{"formula": "intermetallic Mn₂Ni₃Ir₃", "sg": "#47", "xc": "DFT-r2SCAN", "unscreened free-carrier plasma energy ħω_p [eV]": 4.47, "smallest principal value of unscreened ħω_p [eV]": 3.17, "position of the lowest plasmon resonance [eV]": 23.74, "quasi-static Q_LSPR (−ε1/ε2) at 633 nm": 0.18, "opaque-surface solar absorptance α_sol [%]": 31, "daylight transmittance of a 10 nm film [%]": 12}
{"formula": "YNiCu11", "sg": "C2/m", "xc": "DFT-r2SCAN", "unscreened free-carrier plasma energy ħω_p [eV]": 5.09, "smallest principal value of unscreened ħω_p [eV]": 4.23, "position of the lowest plasmon resonance [eV]": 8.11, "quasi-static Q_LSPR (−ε1/ε2) at 633 nm": 0.66, "opaque-surface solar absorptance α_sol [%]": 28, "daylight transmittance of a 10 nm film [%]": 27}
{"formula": "intermetallic Sc₃Ga₃Al₂", "sg": "#63", "xc": "DFT-r2SCAN", "unscreened free-carrier plasma energy ħω_p [eV]": 2.79, "smallest principal value of unscreened ħω_p [eV]": 2.54, "position of the lowest plasmon resonance [eV]": 14.53, "opaque-surface solar absorptance α_sol [%]": 43, "daylight transmittance of a 10 nm film [%]": 25, "bandwidth of hyperbolic dispersion [eV]": 0.00}
{"formula": "protactinium iridium boride (Pa₂Ir₆B)", "sg": "#225", "xc": "DFT-r2SCAN", "unscreened free-carrier plasma energy ħω_p [eV]": 3.34, "position of the lowest plasmon resonance [eV]": 14.41, "opaque-surface solar absorptance α_sol [%]": 46, "daylight transmittance of a 10 nm film [%]": 19, "mean imaginary part of the interband dielectric function from 800 to 2500 nm": 36}
{"formula": "niobium nickel silicide (NbNi₉Si₂)", "sg": "#123", "xc": "DFT-r2SCAN", "unscreened free-carrier plasma energy ħω_p [eV]": 2.22, "smallest principal value of unscreened ħω_p [eV]": 1.16, "position of the lowest plasmon resonance [eV]": 19.14, "quasi-static Q_LSPR (−ε1/ε2) at 633 nm": 0.18, "opaque-surface solar absorptance α_sol [%]": 37, "daylight transmittance of a 10 nm film [%]": 16}
{"formula": "As₂Ni₇Sb₂Ti", "sg": "#139", "xc": "DFT-r2SCAN", "unscreened free-carrier plasma energy ħω_p [eV]": 4.25, "smallest principal value of unscreened ħω_p [eV]": 1.62, "position of the lowest plasmon resonance [eV]": 16.85, "quasi-static Q_LSPR (−ε1/ε2) at 633 nm": 0.41, "opaque-surface solar absorptance α_sol [%]": 36, "daylight transmittance of a 10 nm film [%]": 22}
{"formula": "YZn2Ge", "sg": "P4/mmm", "xc": "DFT-r2SCAN", "unscreened free-carrier plasma energy ħω_p [eV]": 6.12, "smallest principal value of unscreened ħω_p [eV]": 5.80, "position of the lowest plasmon resonance [eV]": 14.71, "quasi-static Q_LSPR (−ε1/ε2) at 633 nm": 0.46, "opaque-surface solar absorptance α_sol [%]": 33, "daylight transmittance of a 10 nm film [%]": 16}
{"formula": "intermetallic Ce₃In", "sg": "#221", "xc": "DFT-r2SCAN", "unscreened free-carrier plasma energy ħω_p [eV]": 1.93, "position of the lowest plasmon resonance [eV]": 10.33, "quasi-static Q_LSPR (−ε1/ε2) at 633 nm": 0.37, "opaque-surface solar absorptance α_sol [%]": 37, "daylight transmittance of a 10 nm film [%]": 22, "mean imaginary part of the interband dielectric function from 800 to 2500 nm": 53}
{"formula": "Ca2Cu3Si", "sg": "P63/mmc", "xc": "DFT-r2SCAN", "unscreened free-carrier plasma energy ħω_p [eV]": 3.61, "position of the lowest plasmon resonance [eV]": 12.67, "quasi-static Q_LSPR (−ε1/ε2) at 633 nm": 0.14, "opaque-surface solar absorptance α_sol [%]": 43, "daylight transmittance of a 10 nm film [%]": 27, "bandwidth of hyperbolic dispersion [eV]": 0.00}
{"formula": "intermetallic Zr₂Ti₂Co", "sg": "#12", "xc": "DFT-r2SCAN", "unscreened free-carrier plasma energy ħω_p [eV]": 2.66, "smallest principal value of unscreened ħω_p [eV]": 1.82, "position of the lowest plasmon resonance [eV]": 16.39, "quasi-static Q_LSPR (−ε1/ε2) at 633 nm": 0.09, "opaque-surface solar absorptance α_sol [%]": 39, "daylight transmittance of a 10 nm film [%]": 19}
{"formula": "intermetallic CrPd₂Ag", "sg": "#123", "xc": "DFT-r2SCAN", "unscreened free-carrier plasma energy ħω_p [eV]": 4.78, "smallest principal value of unscreened ħω_p [eV]": 4.47, "quasi-static Q_LSPR (−ε1/ε2) at 633 nm": 0.50, "opaque-surface solar absorptance α_sol [%]": 36, "daylight transmittance of a 10 nm film [%]": 33, "bandwidth of hyperbolic dispersion [eV]": 0.00}
{"formula": "Sr2GeAsP", "sg": "P21/m", "xc": "r2SCAN+rVV10", "unscreened free-carrier plasma energy ħω_p [eV]": 3.16, "smallest principal value of unscreened ħω_p [eV]": 0.73, "position of the lowest plasmon resonance [eV]": 12.84, "opaque-surface solar absorptance α_sol [%]": 60, "daylight transmittance of a 10 nm film [%]": 56, "bandwidth of hyperbolic dispersion [eV]": 1.04}
{"formula": "intermetallic ScGa₂", "sg": "#191", "xc": "DFT-r2SCAN", "unscreened free-carrier plasma energy ħω_p [eV]": 4.90, "smallest principal value of unscreened ħω_p [eV]": 4.36, "position of the lowest plasmon resonance [eV]": 7.78, "opaque-surface solar absorptance α_sol [%]": 43, "daylight transmittance of a 10 nm film [%]": 19, "bandwidth of hyperbolic dispersion [eV]": 0.00}
{"formula": "CaCuZnGa2", "sg": "I-4m2", "xc": "DFT-r2SCAN", "unscreened free-carrier plasma energy ħω_p [eV]": 6.63, "smallest principal value of unscreened ħω_p [eV]": 6.29, "position of the lowest plasmon resonance [eV]": 13.16, "quasi-static Q_LSPR (−ε1/ε2) at 633 nm": 0.54, "opaque-surface solar absorptance α_sol [%]": 33, "daylight transmittance of a 10 nm film [%]": 36}
{"formula": "intermetallic HfTiNbPt", "sg": "#99", "xc": "DFT-r2SCAN", "unscreened free-carrier plasma energy ħω_p [eV]": 5.38, "smallest principal value of unscreened ħω_p [eV]": 4.23, "position of the lowest plasmon resonance [eV]": 13.07, "quasi-static Q_LSPR (−ε1/ε2) at 633 nm": 0.35, "opaque-surface solar absorptance α_sol [%]": 35, "daylight transmittance of a 10 nm film [%]": 23}
{"formula": "Ge₂Ni₄Sc₃Si₂", "sg": "#71", "xc": "DFT-r2SCAN", "unscreened free-carrier plasma energy ħω_p [eV]": 2.73, "smallest principal value of unscreened ħω_p [eV]": 2.06, "position of the lowest plasmon resonance [eV]": 17.03, "opaque-surface solar absorptance α_sol [%]": 48, "daylight transmittance of a 10 nm film [%]": 24, "bandwidth of hyperbolic dispersion [eV]": 0.00}